DFT results

FeLiK2Cl6 [Fm-3m] by r2SCAN+U => valence-band separation E_v1 − E_v2 within the VBM spin channel 0.00 eV
U2AcTl3Te6 [C2/m] by r2SCAN+rVV10 => valence-band separation E_v1 − E_v2 within the VBM spin channel 0.00 eV
CuMg5O6 [C2/m] by r2SCAN => valence-band separation E_v1 − E_v2 within the VBM spin channel 0.51 eV
Li2MnGeO4 [Pmn21] by r2SCAN+U => valence-band separation E_v1 − E_v2 within the VBM spin channel 0.00 eV
PaOCl [R-3m] by r2SCAN+rVV10 => valence-band separation E_v1 − E_v2 within the VBM spin channel 0.03 eV
GaNi2Na3O6 [C2/m] by r2SCAN+U => valence-band separation E_v1 − E_v2 within the VBM spin channel 0.11 eV
NbCoLaCaO6 [Pc] by r2SCAN+U => valence-band separation E_v1 − E_v2 within the VBM spin channel 0.00 eV
CuRaSi2O6 [I4/mmm] by r2SCAN => valence-band separation E_v1 − E_v2 within the VBM spin channel 0.73 eV
Fe(CF3SO3)2·6H2O [P-1] by r2SCAN+U+rVV10 => valence-band separation E_v1 − E_v2 within the VBM spin channel 2.81 eV, energy offset to the valence-band maximum of the other spin channel 1.42 eV
KCrAs2O7 [P-1] by r2SCAN+U => valence-band separation E_v1 − E_v2 within the VBM spin channel 0.03 eV
K3Tm3NpS8 [R-3m] by r2SCAN+rVV10 => valence-band separation E_v1 − E_v2 within the VBM spin channel 0.02 eV
Mn2CaBa4O9 [P321] by r2SCAN+U => valence-band separation E_v1 − E_v2 within the VBM spin channel 0.01 eV
In2Cu2O5 [Pna2_1] by r2SCAN => valence-band separation E_v1 − E_v2 within the VBM spin channel 0.04 eV
NiSrF5 [P2_1/c] by r2SCAN+U => valence-band separation E_v1 − E_v2 within the VBM spin channel 0.00 eV
CaAgC2O6 [C2/c] by r2SCAN => valence-band separation E_v1 − E_v2 within the VBM spin channel 0.10 eV
K4Ag3O6 [C2/m] by r2SCAN => valence-band separation E_v1 − E_v2 within the VBM spin channel 1.17 eV
FeMg2SbO6 [R3] by r2SCAN+U => valence-band separation E_v1 − E_v2 within the VBM spin channel 0.02 eV
NpAgSr2O6 [C2/m] by r2SCAN => valence-band separation E_v1 − E_v2 within the VBM spin channel 0.38 eV
Bi2EuCa2 [P-3m1] by r2SCAN+rVV10 => valence-band separation E_v1 − E_v2 within the VBM spin channel 0.00 eV
PaMnF6 [R-3] by r2SCAN+U => valence-band separation E_v1 − E_v2 within the VBM spin channel 2.50 eV
CsPuTeO6 [Imma] by r2SCAN => valence-band separation E_v1 − E_v2 within the VBM spin channel 0.04 eV
Sr3Mn2NbO9 [P-3m1] by r2SCAN+U => valence-band separation E_v1 − E_v2 within the VBM spin channel 1.06 eV
IrSrRa2O6 [Fm-3m] by r2SCAN => valence-band separation E_v1 − E_v2 within the VBM spin channel 0.00 eV
manganese telluride [Pnma] by r2SCAN+rVV10 => valence-band separation E_v1 − E_v2 within the VBM spin channel 0.01 eV